Calculated properties

At the r2SCAN level, AuBaSF in Cmme, No. 67 (remark: without LO-TO splitting) shows a maximum zone-center phonon frequency (no LO-TO splitting) of 326 cm^-1.
At the LDA level, AsCl3 in R-3 (at 6 GPa) (remark: doubtful: it relaxed to a cell whose proportions differ from the given one's by over 8%; without LO-TO splitting) shows a maximum zone-center phonon frequency (no LO-TO splitting) of 327 cm^-1.
At the PBEsol level, In4AlP4As in Imm2 (remark: without LO-TO splitting) shows a maximum zone-center phonon frequency (no LO-TO splitting) of 388 cm^-1.
At the PBEsol level, CsKNaAs in P-3m1 (on the lattice of CsKNaP) (remark: doubtful: it relaxed to a cell whose proportions differ from the given one's by over 8%; without LO-TO splitting) shows a maximum zone-center phonon frequency (no LO-TO splitting) of 179 cm^-1.
At the r2SCAN level, InMgCa in P4/nmm, No. 129 (3 GPa) (remark: without LO-TO splitting) shows a maximum zone-center phonon frequency (no LO-TO splitting) of 262 cm^-1.
According to r2SCAN, SnCaKRbO4 in P2/m, No. 10 ((001)-plane biaxial strain: -1.5%) (remark: without LO-TO splitting) has a maximum zone-center phonon frequency (no LO-TO splitting) of 543 cm^-1.
According to r2SCAN, Li2ZnGe in F-43m (remark: without LO-TO splitting) has a maximum zone-center phonon frequency (no LO-TO splitting) of 376 cm^-1.
At the r2SCAN level, CdBeGe2P4 in I-4, No. 82 (remark: without LO-TO splitting) shows a maximum zone-center phonon frequency (no LO-TO splitting) of 518 cm^-1.
At the PBEsol level, AlMn2Si in I4mm, No. 107 (remark: without LO-TO splitting) shows a maximum zone-center phonon frequency (no LO-TO splitting) of 476 cm^-1.
According to MACE-MPA-0 (machine-learned potential), Hf6CSb in R-3, No. 148 (remark: without LO-TO splitting) has a maximum zone-center phonon frequency (no LO-TO splitting) of 448 cm^-1.
At the HISS level, B19 PdTi (remark: without LO-TO splitting) shows a maximum zone-center phonon frequency (no LO-TO splitting) of 256 cm^-1.
According to PET-OMat-S (machine-learned potential), Ru2Ge3 in C2/c, No. 15 (remark: without LO-TO splitting) has a maximum zone-center phonon frequency (no LO-TO splitting) of 306 cm^-1.
According to r2SCAN, ordered AlP0.6As0.4 in Imm2, No. 44 (remark: without LO-TO splitting) has a maximum zone-center phonon frequency (no LO-TO splitting) of 443 cm^-1.
According to r2SCAN+D3(BJ), Sn3CdO4 in Amm2, No. 38 ((001)-plane biaxial strain: +1%) (remark: without LO-TO splitting) has a maximum zone-center phonon frequency (no LO-TO splitting) of 514 cm^-1.
At the r2SCAN+U level, Ni7CaO12 in Im-3, No. 204 (remark: has imaginary modes; without LO-TO splitting) shows a maximum zone-center phonon frequency (no LO-TO splitting) of 660 cm^-1.
At the r2SCAN+rVV10 level, WMo2Se6 in P3m1 (remark: without LO-TO splitting) shows a maximum zone-center phonon frequency (no LO-TO splitting) of 355 cm^-1.
According to PBEsol, Al4Ir5Ge in P4/mmm, No. 123 (+1% [110] uniaxial strain) (remark: doubtful: the k-mesh, or the interpolation on it, may be too coarse; without LO-TO splitting) has a maximum zone-center phonon frequency (no LO-TO splitting) of 433 cm^-1.
At the PET-OMat-S (machine-learned potential) level, K4H2ClBr in P2/m (+3% biaxial strain in the (001) plane) (remark: without LO-TO splitting) shows a maximum zone-center phonon frequency (no LO-TO splitting) of 539 cm^-1.
At the r2SCAN+rVV10 level, TiBa2Se4 in I4/mmm, No. 139 (remark: has imaginary modes; without LO-TO splitting) shows a maximum zone-center phonon frequency (no LO-TO splitting) of 217 cm^-1.
According to r2SCAN, IrSnCuS4 in Imma, No. 74 (remark: without LO-TO splitting) has a maximum zone-center phonon frequency (no LO-TO splitting) of 388 cm^-1.
At the r2SCAN level, B2 CoHf (remark: without LO-TO splitting) shows a maximum zone-center phonon frequency (no LO-TO splitting) of 181 cm^-1.
According to r2SCAN, MnTi7Ge4 in C2/m, No. 12 ((001)-plane biaxial strain: +0.8%) (remark: without LO-TO splitting) has a maximum zone-center phonon frequency (no LO-TO splitting) of 368 cm^-1.
According to r2SCAN+rVV10, Ba2ZnBi2 in Ibam (remark: without LO-TO splitting) has a maximum zone-center phonon frequency (no LO-TO splitting) of 156 cm^-1.
At the EAM (force field) level, L12 Pd3Pt ((001)-plane biaxial strain: -3%) (remark: without LO-TO splitting) shows a maximum zone-center phonon frequency (no LO-TO splitting) of 222 cm^-1.